First-principles data

formula	space group	theory	remark	result
Cu₃BiS₃	#19	MS2	it relaxed far from the starting structure	volume of the conventional unit cell (Z = 4) 507.9 Å³
YBiO2F2	P-4m2	optB88-vdW	-	volume of the conventional unit cell 86.94 Å³; number of atoms in the cell 6
Sr4MgZnPt6F36	P1	r2SCAN0	-	volume of the conventional unit cell 684.5 Å³; number of formula units Z 1; volume per atom 14.26 Å³
HgCuAgSiTe₄	#82	PET-OMat-S (machine-learned potential)	-	volume of the conventional unit cell (16 atoms) 488.5 Å³
CuPt-ordered AlInP₂	#160	MACE-MPA-0+D3(BJ) (machine-learned potential)	-	volume of the conventional unit cell (hexagonal axes) 275.2 Å³; number of formula units Z 3
MnCr2O4	Fd-3m	r2SCAN+U	-	volume of the conventional unit cell 603.7 Å³; number of atoms in the cell 56
NiPt₅Co₄	#123	r²SCAN	-	volume of the conventional unit cell (10 atoms) 132.9 Å³; volume per atom 13.29 Å³
Bi₂LuO₄Cl	#123	r2SCAN+rVV10	-	volume of the conventional unit cell (Z = 1) 128.9 Å³; volume per atom 16.11 Å³
HgBeSi₂As₄	#82	r²SCAN	-	volume of the conventional unit cell 341.8 Å³; number of formula units Z 2; volume per atom 21.36 Å³
In₄P₂AsSb	#6	GGA-PBEsol	-	volume of the conventional unit cell 226.5 Å³; number of atoms in the cell 8
Bi₂Mg₂Ba	#164	r2SCAN+rVV10	-	volume of the conventional unit cell 168.7 Å³; number of atoms in the cell 5
AuO	#88	GGA-PBEsol	-	volume of the conventional unit cell 448.1 Å³; number of formula units Z 16
wurtzite MgTe	#186	GGA-PBE	-	volume of the conventional unit cell (4 atoms) 137.7 Å³; volume per atom 34.43 Å³
α-InI₃O₉	-	r²SCAN	-	volume of the conventional unit cell 423.9 Å³; number of formula units Z 2
MoCa₃O₆	#14	HSE	-	volume of the conventional unit cell (20 atoms) 255.2 Å³
Co₂RhSc₃	#123	GGA-PBEsol	-	volume of the conventional unit cell (6 atoms) 90.71 Å³
MoCTe	#36	PBE+D3(BJ)	-	volume of the conventional unit cell 197.7 Å³; number of atoms in the cell 12
LaBaS₂F	#129	PET-MAD-S 1.6 (machine-learned potential)	-	volume of the conventional unit cell 260.3 Å³; number of formula units Z 2
PbZr₂AsTe₂	#115	r2SCAN+D3(BJ)	-	volume of the conventional unit cell (6 atoms) 142.2 Å³; volume per atom 23.69 Å³
Al₃Tl₂K₂F₁₃	#14	r2SCAN+rVV10	-	volume of the conventional unit cell (40 atoms) 565.6 Å³; volume per atom 14.14 Å³
ScInS2	R3m	SG4	-	volume of the conventional unit cell (hexagonal axes) 256.3 Å³; number of formula units Z 3; volume per atom 21.35 Å³
Ti₂Al₂O₇	#15	r²SCAN	-	volume of the conventional unit cell 519.0 Å³; number of formula units Z 4
Al₃In₂As₅	#8	PET-MAD-S 1.6 (machine-learned potential)	-	volume of the conventional unit cell 499.3 Å³; number of formula units Z 2; volume per atom 24.96 Å³
CaLaZnSbO6	Cm	HISS+SOC	-	volume of the conventional unit cell 245.4 Å³; number of atoms in the cell 20